| Compound | Symmetry | Functional | States at the Fermi level [per eV per atom] |
|---|---|---|---|
| Fr3Os2O8 | R-3m | r2SCAN meta-GGA | 0.66 |
| MnSiB | P21/m | r2SCAN meta-GGA | 0.10 |